Computed values

At the MACE-MPA-0 (machine-learned potential) level, Co$_4$N (Pm$\bar{3}$m) shows a volume of the unit cell (Z = 1) of 50.37 Å³.
According to MS2, rock-salt VC (Fm$\bar{3}$m) has a volume of the unit cell (8 atoms) of 71.07 Å³ and a volume per atom of 8.883 Å³.
At the MEAM (force field) level, AlN (Fm-3m) shows a volume of the unit cell (Z = 4) of 68.48 Å³.
At the r2SCAN level, Ta$_2$Au (P4/nmm) shows a volume of the unit cell (Z = 2) of 106.1 Å³.
At the r2SCAN level, NbFe$_6$Al$_5$ (P2/m) shows a volume of the unit cell (12 atoms) of 153.7 Å³.
According to vdW-DF-cx, Ta$_2$VC$_3$ (P$\bar{6}$) has a volume of the unit cell (Z = 1) of 66.43 Å³.
At the HSE06 level, Mg$_2$GeO$_4$ (Fd$\bar{3}$m) shows a volume of the unit cell of 559.9 Å³ and a number of atoms in the cell of 56.
According to HSE06, Rb2ReBr6 (Fm-3m) (remark: not the ground state) has a volume of the unit cell (36 atoms) of 1238 Å³ and a volume per atom of 34.38 Å³.